Calculated properties

We ran r2SCAN on KSi₃As₃ (Pbam) and found that its magnetic moment is 0.00 μB per formula unit. When Tb2Ni6ZnAl8Si (Cmmm) is calculated with r2SCAN (remark: 4f moments left out), the net magnetic moment per formula unit is 0.00 μB. We ran r2SCAN on Be4MnSe5 (I-4) and found that its magnetic moment is 0.00 μB/formula unit. We ran r2SCAN on Cs2ZnTe2 (Ibam) and found that its total spin moment per formula unit is 0.00 μB.